Simulation summary

Task: estimate the r²SCAN+rVV10 result for Ba2BeNpSe5 in Cmc2_1.
Answer: Ba 5p orbital occupancy per atom 6.0, barium 5p band centre (filled states only, valence band top at zero) -12.15 eV, Np 6d orbital occupancy per atom 2.3, Np 5f orbital occupancy per atom 4.0, neptunium 5f band centre (filled states only, valence band top at zero) -0.76 eV and Se 4p orbital occupancy per atom 4.8

Task: estimate the DFT (r2SCAN) result for BaSr in P63/mmc.
Answer: Ba 5p orbital occupancy per atom 6.0